DFT results

[r2SCAN meta-GGA] Nd₂Re₃Si₅ (P4/mnc): reflectance (450 nm) = 42 %, reflectance (550 nm) = 43 %, reflectance (633 nm) = 44 %, reflectance (650 nm) = 45 %
[r²SCAN+D3(BJ)] IBr (Cmcm): lowest optical phonon at the zone centre (negative if imaginary) = 34.93 cm⁻¹
[r2SCAN meta-GGA] Cs₂KZrOH₅ (I4mm), ε_[100] = +0.5%, uniaxial: volume = 20.8 Å³ per atom
[HSE06+SOC] Ba₂Ca₂Bi₂Se (I4/mmm): undoped conductivity over relaxation time (a, 300 K) = 0.00030 ×10¹⁸ per Ω m s, undoped conductivity over relaxation time (a, 600 K) = 0.065 ×10¹⁸ per Ω m s, undoped conductivity over relaxation time (a, 900 K) = 0.48 ×10¹⁸ per Ω m s, undoped conductivity over relaxation time (c, 300 K) = 6.6e-05 ×10¹⁸ per Ω m s, undoped conductivity over relaxation time (c, 600 K) = 0.017 ×10¹⁸ per Ω m s, undoped conductivity over relaxation time (c, 900 K) = 0.13 ×10¹⁸ per Ω m s
[r2SCAN meta-GGA] Pt₃Pb₂Se₂ (Cmcm): interband ε2 (3 eV) = 14, interband ε2 (5 eV) = 7.1
[GGA-PBEsol] FeNbF₆ (Fm3̄m), +0.5% (001) biaxial strain: lowest optical phonon at the zone centre (negative if imaginary) = 44.25 cm⁻¹
[r²SCAN+SOC] Hf₂Fe₃Co (R3̄m): magnetic anisotropy constant = 3.48 MJ/m³, magnetic anisotropy energy = 0.47 meV per magnetic atom, magnetic anisotropy field = 9.1 T, magnetic hardness parameter = 2.17, bound on the energy product = 184 kJ/m³, spin magnetisation = 0.96 T
[r²SCAN+SOC] In₂GeTe₄ (I4̄) (remark: The undoped crystal's own electrons and holes change the coefficient by 10 μV/K or more up to 10¹⁸ per cm³ at 600 K and up to 10¹⁹ at 900 K, and the second set's often at heavier doping and lower temperature too. Those values, of which some even have their sign reversed, hang on the gap, and on giving electrons and holes the same relaxation time. r2SCAN usually makes a gap too narrow. HSE06 gives these bands a gap of 0.99 eV): undoped carriers of each sign (600 K) = 1.9e+17 per cm³, undoped carriers of each sign (900 K) = 4.1e+18 per cm³
[MACE-MPA-0 (machine-learned potential)] Mg₂CdIr₉ (Imm2): bulk modulus = 238 GPa
[r2SCAN meta-GGA] ZnGeTeO₆ (P312): lattice thermal conductivity along a at 300 K by the Boltzmann equation in r2SCAN = 8.81 W/(m K), lattice thermal conductivity along b at 300 K by the Boltzmann equation in r2SCAN = 8.81 W/(m K), lattice thermal conductivity along c at 300 K by the Boltzmann equation in r2SCAN = 5.38 W/(m K), free path beyond which half of the heat is carried at 300 K by the Boltzmann equation in r2SCAN = 26.4 nm, mean lattice thermal conductivity with one isotope of each element at 300 K by the Boltzmann equation in r2SCAN = 7.81 W/(m K), share of the heat-carrying phonons' scattering that is by four-phonon collisions at 300 K by the Boltzmann equation in r2SCAN = 14.1 %
[r²SCAN with HSE06 band edges] cubic GaN, interstitial H atom (Hᵢ), growth conditions giving the lowest defect formation energy: formation energy with Fermi level at valence band top (charge +1) = 0.29 eV, formation energy with Fermi level at valence band top (charge -1) = 5.59 eV
[r²SCAN+rVV10] VCl₅ (P1̄): elastic constant (C11) = 26.6 GPa, elastic constant (C12) = 6.3 GPa, elastic constant (C13) = 9.9 GPa, elastic constant (C22) = 28.1 GPa, elastic constant (C23) = 8.4 GPa, elastic constant (C33) = 31.9 GPa
[r2SCAN meta-GGA] Ni4In3Ga2 (C2/m): interband ε2 (3 eV) = 14, interband ε2 (5 eV) = 9.2
[r2SCAN meta-GGA] SrZn(CO3)2 (R-3): shear modulus = 32.5 GPa, Young's modulus = 87.5 GPa, Poisson ratio = 0.35, density = 3.92 g/cm³, hydrostatic bulk modulus = 89.8 GPa, universal anisotropy index = 2.3
[r2SCAN meta-GGA] Gd₇YO₁₂ (I2₁2₁2₁): volume = 15.7 Å³ per atom
[r2SCAN meta-GGA] VPt₃ (P6₃/mmc): density = 17.90 g/cm³, cohesive energy = 5.93 eV/atom, states at Fermi level = 1.142 per eV per atom